- MnBaGe [P4/nmm, tetragonal], ε_biax = -3% in the (100) plane: GGA-PBEsol (remark: doubtful: this method may have relaxed the cell to another structure than the given one) lowest optical phonon at the zone centre (negative if imaginary) 61.84 cm⁻¹
- Ti2Hf2C [P-3m1, trigonal], constrained to the Hf2Ti2O lattice: GGA-PBEsol lowest optical phonon at the zone centre (negative if imaginary) 79.71 cm⁻¹
- KTaF6 [R-3], on the lattice of TlTaF6: r²SCAN lowest optical phonon at the zone centre (negative if imaginary) 46.07 cm⁻¹, mean electronic relative permittivity 1.610, long-wavelength refractive index (mean over directions) 1.269, birefringence (extraordinary less ordinary index) 0.000
- CuInCl4 [I-4]: GGA-PBEsol lowest optical phonon at the zone centre (negative if imaginary) 48.56 cm⁻¹
- Ag8As [I4/mmm]: MACE-MPA-0 (machine-learned potential) lowest optical phonon at the zone centre (negative if imaginary) 69.61 cm⁻¹
- SnTaSe2 [P-6m2, hexagonal], -2.25% uniaxial deformation along [1-100]: GGA-PBEsol lowest optical phonon at the zone centre (negative if imaginary) 28.99 cm⁻¹
- AlCoMn2 [F-43m, cubic], +1% uniaxial deformation along [001]: r²SCAN lowest optical phonon at the zone centre (negative if imaginary) 168.8 cm⁻¹
- Ga3AlAs2Sb2 [Pmm2]: LDA+SOC lowest optical phonon at the zone centre (negative if imaginary) 50.46 cm⁻¹
- Pb2CdSnTe4 [P4mm]: GGA-PBEsol lowest optical phonon at the zone centre (negative if imaginary) -25.82 cm⁻¹
- TlLi2PO4 [I-42m, tetragonal]: LDA+SOC lowest optical phonon at the zone centre (negative if imaginary) 64.33 cm⁻¹
- AgAlSiTe4 [I-4]: r²SCAN lowest optical phonon at the zone centre (negative if imaginary) 45.78 cm⁻¹, mean lattice thermal conductivity at 300 K 2.430 W/(m K), lattice thermal conductivity across the c axis at 300 K 2.358 W/(m K), lattice thermal conductivity along the c axis at 300 K 2.574 W/(m K), mean lattice thermal conductivity at 300 K with a single isotope of each element 2.462 W/(m K)
- ordered Hf0.2Ti0.8S2 [C2/m, monoclinic]: rVV10 lowest optical phonon at the zone centre (negative if imaginary) -111.1 cm⁻¹
- BaCu2As2 [P4/nmm]: GGA-PBEsol lowest optical phonon at the zone centre (negative if imaginary) 52.48 cm⁻¹
- K4H2O2BrCl [Pm]: SevenNet-l3i5 (machine-learned potential) lowest optical phonon at the zone centre (negative if imaginary) 47.24 cm⁻¹
- Co3BeTa2 [R-3m, rhombohedral]: GGA-PBEsol lowest optical phonon at the zone centre (negative if imaginary) 59.23 cm⁻¹
- Sc3Sb2S [P-3m1]: GGA-PBEsol lowest optical phonon at the zone centre (negative if imaginary) 99.72 cm⁻¹
- ordered WSe1.25Te0.75 [P3m1, trigonal]: rVV10 lowest optical phonon at the zone centre (negative if imaginary) 13.81 cm⁻¹
- Cu3Si2 [R-3m, rhombohedral], [0001], [1-100] shear strain component = +1.12%: PET-OMAD-S (machine-learned potential) lowest optical phonon at the zone centre (negative if imaginary) 86.77 cm⁻¹
- CaRbSbI6 [P312, trigonal], ε_biax = +1.5% in the (0001) plane: HSE lowest optical phonon at the zone centre (negative if imaginary) 17.66 cm⁻¹
- MgHfIrAl [F-43m]: PET-MAD-S 1.6 (machine-learned potential) lowest optical phonon at the zone centre (negative if imaginary) 119.2 cm⁻¹
- AlGeSb [P-3m1, trigonal]: HSE lowest optical phonon at the zone centre (negative if imaginary) 47.82 cm⁻¹
- BiSnIn [F-43m, cubic]: PET-OMAD-S (machine-learned potential) lowest optical phonon at the zone centre (negative if imaginary) 75.81 cm⁻¹
- RuMo [P-6m2, hexagonal]: HSE lowest optical phonon at the zone centre (negative if imaginary) 111.4 cm⁻¹
- ordered Cd0.2Hg0.8Se0.2Te0.8 [Imm2, orthorhombic]: PET-OMAD-S (machine-learned potential) lowest optical phonon at the zone centre (negative if imaginary) 13.11 cm⁻¹
- karrooite (Ti2MgO5) [Cmcm, orthorhombic]: SevenNet-l3i5 (machine-learned potential) lowest optical phonon at the zone centre (negative if imaginary) 110.3 cm⁻¹
- ordered AgScS1.5Se0.5 [C2, monoclinic], ε_biax = +1% in the (001) plane: GGA-PBEsol lowest optical phonon at the zone centre (negative if imaginary) 18.06 cm⁻¹, mean electronic relative permittivity 7.165, long-wavelength refractive index (mean over directions) 2.677
- MgZn2O3 [P3m1], at 10 GPa: GGA-PBEsol lowest optical phonon at the zone centre (negative if imaginary) 69.20 cm⁻¹, mean lattice thermal conductivity at 300 K 30.95 W/(m K), lattice thermal conductivity across the c axis at 300 K 33.71 W/(m K), lattice thermal conductivity along the c axis at 300 K 25.43 W/(m K), mean lattice thermal conductivity at 300 K with a single isotope of each element 33.32 W/(m K)
- NiFe2 [Fd-3m, cubic]: r²SCAN (remark: doubtful) lowest optical phonon at the zone centre (negative if imaginary) 35.22 cm⁻¹
- Al2CuNi3Hf2 [P3m1, trigonal]: PET-OMat-S (machine-learned potential) lowest optical phonon at the zone centre (negative if imaginary) 97.05 cm⁻¹
- ordered Cs0.6Li0.4Br [Imm2, orthorhombic]: r²SCAN lowest optical phonon at the zone centre (negative if imaginary) 28.91 cm⁻¹, mean electronic relative permittivity 2.797, long-wavelength refractive index (mean over directions) 1.673
- Mg2Hg2ZnS5 [I-4m2]: r²SCAN lowest optical phonon at the zone centre (negative if imaginary) 24.79 cm⁻¹
- Ge2H6O2Se [Cmcm, orthorhombic]: r²SCAN+D3(BJ)-ATM lowest optical phonon at the zone centre (negative if imaginary) -37.99 cm⁻¹, mean electronic relative permittivity 3.312, long-wavelength refractive index (mean over directions) 1.820